Computed values

Compound & Symmetry & Method & Remark & Result \\
\hline
orthorhombic YNiAl2 & Cmcm & DFT (r2SCAN) & - & E_form -0.68 eV/atom \\
orthorhombic Ag2HgSiSe2S2 & Fmm2 & r²SCAN+SOC & The undoped crystal's own electrons and holes change the coefficient by 10 μV/K or more up to 10¹⁸ per cm³ at 600 K and up to 10¹⁹ at 900 K, and the second set's often at heavier doping and lower temperature too. Those values, of which some even have their sign reversed, hang on the gap, and on giving electrons and holes the same relaxation time. r2SCAN usually makes a gap too narrow. HSE06 gives these bands a gap of 1.08 eV & undoped conductivity σ along lattice vector c divided by scattering time τ at room temperature 0.00017 ×10¹⁸ per Ω m s; undoped conductivity σ along lattice vector c divided by scattering time τ at 600 K 0.036 ×10¹⁸ per Ω m s; undoped conductivity σ along lattice vector c divided by scattering time τ at 900 K 0.27 ×10¹⁸ per Ω m s \\